Computed values

| crystal | space group | system | functional | remark | magnetization M [μ_B/atom] |
|---|---|---|---|---|---|
| CuAgAlFeS4 | I-4 | 1 + 1 superlattice | DFT-r2SCAN | not the ground state | 0.62 |
| PdCu2Sb2 | P21/c | - | r2SCAN+rVV10 | - | 0.00 |
| MgMn2GeO6 | R3 | on the lattice of MgMn2SnO6 | DFT-r2SCAN | - | 0.80 |
| Y6PdZn | I4/mmm | - | DFT-r2SCAN | - | 0.00 |
| MgInZrN3 | Imm2 | - | DFT-r2SCAN | - | 0.00 |
| LiMgSbO4 | I-4 | - | DFT-r2SCAN | - | 0.00 |
| Hf4FeNi | I422 | - | DFT-r2SCAN | - | 0.00 |
| Ba3Sn2P4 | P21/c | - | r2SCAN+rVV10 | - | 0.00 |
| Bi2CuO3(SO4) | C2/c | - | r2SCAN+U | - | 0.00 |
| AgAsO2 | Pna21 | - | DFT-r2SCAN | - | 0.00 |
| Mg4NiO5 | C2/m | spins up-up-down | DFT-HSE06 | - | 0.07 |
| Ba2Ni | C2/m | - | r2SCAN+rVV10 | - | 0.00 |
| TeS2 | P-3m1 | - | HSE06+D3 | - | 0.00 |
| Ca3Y2C10 | Immm | - | DFT-r2SCAN | - | 0.00 |
| HfVS2Se2 | C2/m | - | rev-vdW-DF2 | - | 0.17 |
| Cs2Rb2Mg3Br4Cl6 | Cmce | - | DFT-r2SCAN | - | 0.00 |